Simulation summary

compound	symmetry	functional	formation energy [eV/atom]
KEu2TaO6	C2/m	r2SCAN meta-GGA	-3.04